First-principles data

crystal, space group, method, D(E_F) [per eV per atom]
VMn₄Co₁₀Ge₅, No. 166, r2SCAN, 0.26
VPd₂Pt₉, No. 123, r2SCAN, 1.28
Ho₂Al₃Ge₄, No. 64, r2SCAN, 0.23
SrCr2P2, I4/mmm, r2SCAN, 0.45
CrMn₂Pt₉, No. 123, r2SCAN, 0.93
Sr₂PdPt, No. 225, r2SCAN, 0.11
W₃NiRh₄, No. 139, r2SCAN, 0.65
YPdGa, No. 187, r2SCAN, 0.55